First-principles data

U2NaSe6 (space group Immm) / r2SCAN+rVV10 / electronic density of states N(EF) with SO coupling: 0.20 per eV per atom
Al2AgTe3Br (space group Cm) / r2SCAN+rVV10 / EFG Vzz (Ag): -6.20 ×10²¹ V/m² / ηQ(Ag): 0.78 / EFG Vzz (Br): 27.6 ×10²¹ V/m² / ηQ(Br): 0.51 / unsigned quadrupole coupling constant (QCC) of Br: 206 MHz / frequency of the uppermost Br NQR line: 108 MHz
In2Ag (space group R-3m) / DFT-LDA (remark: doubtful: it includes the strain energy of another functional's geometry) / E_form: 0.08 eV atom⁻¹
Al3In2P5(11-20) surface (space group R3m), film 8.0 angstroms in thickness / PET-OMAD-S (machine-learned potential) / surface formation energy: 0.82 J/m^2
RhCrSe4 (space group C2/m) / r2SCAN+rVV10 / E_form: -0.53 eV atom⁻¹
MnCdS2 (space group Pmm2) / DFT-LDA (remark: not the ground state; doubtful: it includes the strain energy of another functional's geometry) / E_form: -0.46 eV atom⁻¹
Ni2P (space group Fm-3m) / r2SCAN meta-GGA / number of electrons in occupied 3d states per Ni atom: 8.8 / occupied Ni 3d band center relative to the Fermi level: -2.55 eV / number of electrons in occupied 3p states per P atom: 3.9 / occupied P 3p band center relative to the Fermi level: -5.74 eV
KCsGe2F6 (space group Pm) / r2SCAN meta-GGA / E_form: -2.63 eV atom⁻¹
MgSb2Se4 (space group C2/m) / r2SCAN+rVV10 shifted to the HSE06 gap / theoretical blueshift of the absorption onset from the bandgap: 0.43 eV / lowest photon energy with direct absorption coefficient α_dir ≥ 10 μm⁻¹: 2.51 eV / α_dir(589 nm): 4.4 per μm / theoretical maximum power conversion efficiency of a 0.5 μm thick solar cell from direct absorption: 20.5 %
Ag3Pt2 (space group R-3m) / r2SCAN meta-GGA / density ρ: 14.63 g/cm³ / decomposition energy ΔEd (compound minus competing phases): 1 meV atom⁻¹ / atomisation energy per atom: 4.05 eV atom⁻¹ / Fermi-level density of states: 0.37 per eV per atom
MgCu2SiSSe3 (space group Cm) / DFT-LDA / V/N: 20.2 Å3/atom
sulvanite-type Cu3VTe4 (space group P-43m), V on Cu's site, in the growth that favours it most / r2SCAN+rVV10 with HSE06 band edges / defect formation energy E^f for a mid-gap Fermi level: 1.37 eV